Computed values

## rock-salt VC (space group Fm-3m), (100) surface, slab: large
the study of adsorption in HSE06 (starting from r²SCAN's structures) results
HSE06 adsorption energy of O: 0.71 eV

## GaS (gallium(II) sulfide) (space group P-6m2), 600 K
r²SCAN+rVV10 results
median heat-carrier MFP: 62 nm
median group velocity of heat-carrying phonons: 2.6 km/s
median relaxation time τ of the heat carriers: 20 ps

## PaHICl (space group R3m)
r²SCAN+rVV10 results
nearest-neighbour Pa–H distance: 2.25 Å
nearest-neighbour Pa–Cl distance: 2.91 Å
nearest-neighbour H–I distance: 3.16 Å

## Pb2CrO4 (space group I4/mmm), on the lattice of Ba2CrO4
MVS results
net spin moment: 0.29 μ_B/atom

## Ca-Cu-In compound CaCu4In (space group F-43m), uniaxially strained by -0.75% along [001]
DFT-HSE06 results
lowest optical phonon frequency at Γ (imaginary shown as negative): 99.89 1/cm

## barium gold oxide (Ba7Au4O) (space group C2/m)
DFT-r2SCAN results
Ba 5d PDOS at EF (states/eV/Ba atom): 0.85
Au 5d PDOS at EF (states/eV/Au atom): 0.028
O 2p PDOS at EF (states/eV/O atom): 0.051

## geikielite (MgTiO3) (space group R-3), -3.6% uniaxial strain along [1-100], other dimensions held
DFT-r2SCAN results
average distance from each atom to its closest neighbor: 1.878 Å
shortest O nearest-neighbour distance: 1.841 Å
distance from oxygen to the furthest atom in its first coordination sphere: 2.138 Å

## tetradymite (Bi2Te2S) (space group R-3m), at 300 K
r²SCAN+rVV10 results
upper cut-off frequency enclosing 50% of the integrated spectral thermal conductivity κ(ω): 28 1/cm
upper cut-off frequency enclosing 90% of the integrated spectral thermal conductivity κ(ω): 106 1/cm

## Ca2Pt4Ga3Ge (space group P-4m2)
DFT-r2SCAN results
number of electrons in occupied 4s states per Ge atom: 1.4
normalized first moment of the occupied Ge 4s projected density of states about EF: -9.06 eV
number of electrons in occupied 4p states per Ge atom: 2.9
normalized first moment of the occupied Ge 4p projected density of states about EF: -3.90 eV

## V-Mo-Mn compound V5Mo4Mn (space group P4/mmm), neutral v_{Mn} center, Mn-rich
DFT-r2SCAN results
defect formation energy (no ionic relaxation): 3.18 eV
change in total magnetic moment: -2 μB

## P4O6S (space group P2_1/c)
r²SCAN+SOC results
SOC-induced valence-band spin splitting: 0.00 meV
coefficient α of the SOC-induced valence-band spin splitting: 0.00 eV Å
conduction-electron spin splitting: 0.00 meV
spin-splitting coefficient αCB: 0.00 eV Å

## Ca-Au-Bi compound Ca3Au4Bi (space group R-3m)
DFT-r2SCAN results
stiffness coefficient c11: 85.7 GPa
stiffness coefficient c12: 50.0 GPa
stiffness coefficient c13: 37.8 GPa
stiffness coefficient c33: 84.5 GPa
stiffness coefficient c44: 17.0 GPa
stiffness coefficient c14: -5.9 GPa